Calculations on Co₃In₂ in P4/mmm with PBEsol (remark: another spin order may be lower) yield a net magnetisation per formula unit of 1.99 μB. With r2SCAN+rVV10, we obtain for Hg₃AsSe₄Br in P6₃mc a magnetic moment of 0.00 μB/formula unit.